{"compound": "monoclinic ordered Ge0.25Si0.75", "space_group": "P2/m, #10", "method": "PBE", "unit cell volume (8 atoms) [Å³]": 169.3, "volume per atom [Å³]": 21.16}
{"compound": "triclinic La2Y3PdPt", "space_group": "P-1, #2", "method": "PBEsol", "unit cell volume [Å³]": 377.9, "number of atoms in the cell": 14}
{"compound": "ZnO", "space_group": "Pm-3m", "method": "SCAN+rVV10", "unit cell volume [Å³]": 18.24, "number of atoms in the cell": 2, "volume per atom [Å³]": 9.120}
{"compound": "orthorhombic La2NiRhSn4", "space_group": "Amm2, #38", "method": "r2SCAN", "unit cell volume (16 atoms) [Å³]": 387.8, "volume per atom [Å³]": 24.24}
{"compound": "CdMg3STe3", "space_group": "R3m", "method": "MS0", "unit cell volume (hexagonal axes, 24 atoms) [Å³]": 747.0}
{"compound": "zircon-type lutetium orthovanadate", "space_group": "I41/amd, #141", "method": "PET-OMAD-S (machine-learned potential)", "unit cell volume [Å³]": 309.2, "number of formula units Z": 4, "volume per atom [Å³]": 12.88}
{"compound": "Sc4As3Te", "space_group": "Cmmm", "method": "r2SCAN+rVV10", "unit cell volume (16 atoms) [Å³]": 343.0}
{"compound": "cubic ZrAg2Sn", "space_group": "Fm-3m, #225", "method": "r2SCAN", "unit cell volume [Å³]": 315.6, "number of formula units Z": 4, "volume per atom [Å³]": 19.72}
{"compound": "monoclinic ordered Rb0.5Li0.5FeO2", "space_group": "P21/c, #14", "method": "r2SCAN+U", "unit cell volume (32 atoms) [Å³]": 485.1, "volume per atom [Å³]": 15.16}
{"compound": "C15 LaNi2", "space_group": "Fd-3m, #227", "method": "PBE", "unit cell volume (Z = 8) [Å³]": 401.3, "volume per atom [Å³]": 16.72}
{"compound": "trigonal BiGeAsO6", "space_group": "P312, #149", "method": "HSE06", "unit cell volume (Z = 1) [Å³]": 106.0}
{"compound": "AgZnN", "space_group": "P63/mmc", "method": "PBEsol", "unit cell volume [Å³]": 79.01, "number of atoms in the cell": 6, "volume per atom [Å³]": 13.17}
{"compound": "rocksalt boron phosphide", "method": "PBE", "unit cell volume [Å³]": 80.94, "number of atoms in the cell": 8}
{"compound": "monoclinic Bi6O5F8", "space_group": "P21/c, #14", "method": "r2SCAN", "unit cell volume (Z = 4) [Å³]": 1125}
{"compound": "monoclinic Sr2ZrPbO6", "space_group": "C2/m, #12", "method": "PBEsol", "unit cell volume (20 atoms) [Å³]": 283.3, "volume per atom [Å³]": 14.16}
{"compound": "TlAgV2O6", "space_group": "C2/c", "method": "PBE", "unit cell volume (Z = 4) [Å³]": 663.6}